Calculated properties

At the r2SCAN+U+rVV10 level, C5H16N2O10Te2V2 (space group P-1) shows an energy above hull of 171 meV/atom, a density of 2.77 g/cm³ and a formation energy with spin-orbit coupling of -0.842 eV/atom.

According to r²SCAN, a neutral He interstitial in K2Pd3Se4 (space group Fddd) (36-atom cell) has a largest shift of a host atom of 0.364 Å.

At the r²SCAN level, Zr2InN MAX phase shows a mean phonon frequency (Zr) of 189 cm-1, a mean phonon frequency (In) of 107 cm-1 and a mean phonon frequency (N) of 462 cm-1.

At the r²SCAN level, LaMoO4Cl (space group P21/c) shows a mean Bader charge (La) of 2.26 e, a mean Bader charge (Mo) of 2.79 e, a mean Bader charge (O) of -1.07 e and a mean Bader charge (Cl) of -0.75 e.

According to SG4, Cu2ZrAs2 (copper zirconium arsenide) (space group P-3m1) has a formation energy of -0.51 eV per atom.

According to r²SCAN, Ba4LaRu3O12 (barium lanthanum ruthenium oxide) (space group C2/m) has a hole mass (along b) of 4.3 m_e.

At the a fit to the RPA's screening (on r2SCAN's bands) level, CsBiZnTe3 (cesium bismuth zinc telluride) (space group Cmcm) shows an inverse range of the screening of 1.11 Å⁻¹.

According to r2SCAN with HSE06 band edges, a Cl(O) center in Nb2P4O15 (space group P21) (Wyck. 2a, frac. coords. 0.16 0.21 0.32) (remark: further charges may be stable) has a zero phonon line (hole capture at charge 0) of 3.88 eV, a relaxation energy (hole capture at charge 0) of 0.90 eV, a mean phonon energy (hole capture at charge 0) of 105 meV, a lower bound on the Huang Rhys factor (hole capture at charge 0) of 8.6 and an emission peak if radiative (hole capture at charge 0) of 2.98 eV.